Computed values

We ran DFT-r2SCAN on hexagonal Mo4GaSiC2 (P-6m2, No. 187) and found that its unscreened plasma energy of the conduction electrons is 4.90 eV, its minimum unscreened plasma energy over polarizations is 3.03 eV, its lowest plasmon excitation energy is 22.52 eV, its plasmonic quality factor −ε_1/ε_2 at 633 nm is 0.21, its opaque-surface solar absorptance α_sol is 41 % and its luminous transmittance of a 10 nm thick film is 25 %.

When tetragonal C12H36Br2P4Tc (I-42m, No. 121) is calculated with r2SCAN+rVV10, the Tc 4d orbital occupancy per atom is 6.2, the occupied Tc 4d band center relative to the valence band maximum is -1.96 eV, the C 2p orbital occupancy per atom is 3.6, the P 3p orbital occupancy per atom is 2.9, the H 1s orbital occupancy per atom is 0.6 and the occupied H 1s band center relative to the valence band maximum is -6.57 eV.